r2SCAN+rVV10 gives a random alloy of W0.95Hf0.05Se2 in P63/mmc an enthalpy of formation of -0.6 eV per atom.
SevenNet-l3i5 (machine-learned potential) gives Hf5Fe in C2/m an enthalpy of formation of -0.1 eV per atom.